Computed values

Within DFT (r2SCAN), the 155Gd Mössbauer spectrum of Gd4VO4Se4 (space group #12) is found to have a ⟨δ⟩ relative to the SmPd3 source of 0.54 mm/s.

Within DFT (r2SCAN), the 155Gd Mössbauer spectrum of Ba2Gd2O5 (space group P4mm) is found to have a ⟨δ⟩ relative to the SmPd3 source of 0.39 mm/s.